Task: estimate the DFT-r2SCAN result for GdZnIn (space group P63/mmc, #194).
Answer: unscreened plasma frequency 4.19 eV, Fermi velocity v_F (rms) 5.95 ×10⁵ m/s, figure of merit ρ_0λ 17.5 ×10⁻¹⁶ Ω m², lowest Drude plasma frequency 3.52 eV, maximum plasma frequency 5.28 eV and ρλ product along the best axis 11.7 ×10⁻¹⁶ Ω m²

Task: estimate the HSE06+SOC result for holes in hexagonal diamond Si.
Answer: thermopower S with 1e+18 carriers/cm³ at 600 K 527 uV/K, thermopower S with 1e+19 carriers/cm³ at 600 K 332 uV/K, thermopower S with 1e+20 carriers/cm³ at 600 K 152 uV/K and thermopower S with 1e+21 carriers/cm³ at 600 K 50 uV/K